First-principles data

Calculations on orthorhombic Li2 O6 Te1 Ti1 (space group Pnn2) with an independent-particle absorption spectrum (r2SCAN, shifted to HSE06's gap) yield a computed absorption onset offset E_onset − E_g of 0.40 eV, a double refraction for 589 nm light of 0.115 and an optical constant n at 589 nm of 2.02.